Calculated properties

According to HSE06 (with PBE's spin-orbit coupling added), NiGe2Se4 (space group P2/m, no. 10) (gap: HSE06, wavelength: 1550, thickness: 500) has a theoretical lowest direct gap minus fundamental gap (SOC included) of 0.58 eV.